DFT results

According to EAM (force field), AgCu11Al4 intermetallic (P-4m2) (remark: doubtful: it relaxed to a cell whose proportions differ from the given one's by over 8%) has a cell volume V of 218.4 Å³, a number of atoms in the cell of 16 and a volume per atom of 13.65 Å³.
According to PET-OMat-S (machine-learned potential), tantalum niobium vanadium nitride (TaNbVN3) (P-6) has a cell volume V (Z = 1) of 65.45 Å³.
At the DFT (PBEsol) level, BaHgIn (P63/mmc) shows a cell volume V (Z = 2) of 185.6 Å³.
At the DFT (PBE) level, Ga2In2AsPSb2 (Pm) shows a cell volume V (8 atoms) of 232.4 Å³ and a volume per atom of 29.04 Å³.
According to DFT (PBE), delta′-niobium nitride (P63/mmc) has a cell volume V of 42.92 Å³ and a number of formula units Z of 2.
According to r2SCAN meta-GGA, HfIr intermetallic (Cmcm) has a cell volume V (Z = 8) of 285.4 Å³.
According to r2SCAN meta-GGA, Zr2S (P63/mmc) has a cell volume V (Z = 2) of 122.6 Å³.
According to r2SCANh, olivine-type Ca2SiSe4 has a cell volume V (28 atoms) of 794.1 Å³.
At the DFT (PBEsol) level, AgSbO2 (P21/m) shows a cell volume V of 135.7 Å³, a number of atoms in the cell of 8 and a volume per atom of 16.97 Å³.
According to DFT-LDA, PtAgCuAl (Pmmm) has a cell volume V of 55.43 Å³ and a number of formula units Z of 1.
At the HSE06 hybrid DFT level, HgCuAgSiS4 (I-4) shows a cell volume V of 335.2 Å³, a number of atoms in the cell of 16 and a volume per atom of 20.95 Å³.
At the r2SCAN+rVV10 level, rock-salt GeSe (Fm-3m) shows a cell volume V of 175.4 Å³ and a number of atoms in the cell of 8.
According to Tersoff (force field), GeSi9 (Imm2) has a cell volume V of 405.5 Å³ and a number of formula units Z of 2.
At the r2SCAN meta-GGA level, barium europium antimonide (Ba2EuSb2) (P-3m1) shows a cell volume V (5 atoms) of 211.3 Å³.
According to r2SCAN meta-GGA, CdLiSBr (P3m1) has a cell volume V (Z = 1) of 102.1 Å³ and a volume per atom of 25.51 Å³.
At the r2SCAN meta-GGA level, LiPH2Se2 (C2/m) shows a cell volume V of 462.2 Å³ and a number of formula units Z of 4.
According to PBEsol+U, TiGeO4 (F-43m) has a cell volume V of 547.0 Å³ and a number of atoms in the cell of 24.
According to HSE06+D3, nitronium nitrate (nitrogen pentoxide) has a cell volume V of 167.9 Å³ and a number of atoms in the cell of 14.
According to r2SCAN meta-GGA, FrK2Au3Sb2 (R-3m) has a cell volume V (hexagonal axes) of 788.5 Å³ and a number of atoms in the cell of 24.
At the r2SCAN meta-GGA level, MnInAl2 intermetallic (I4/mmm) shows a cell volume V of 136.2 Å³ and a number of formula units Z of 2.
According to optB88-vdW, hafnium titanium germanide (HfTiGe2) (Pmma) has a cell volume V of 139.9 Å³ and a number of formula units Z of 2.
At the HSE06 hybrid DFT level, Sc4AgNi2Zn intermetallic (R-3m) shows a cell volume V (hexagonal axes) of 423.1 Å³, a number of formula units Z of 3 and a volume per atom of 17.63 Å³.
According to PET-OMat-S (machine-learned potential), La2Li3AlSn4 intermetallic (P-4m2) has a cell volume V of 234.7 Å³ and a number of atoms in the cell of 10.
At the DFT (PBEsol) level, magnesium silver gallium sulfide (Mg2AgGaS4) (I-42m) shows a cell volume V of 347.3 Å³ and a number of atoms in the cell of 16.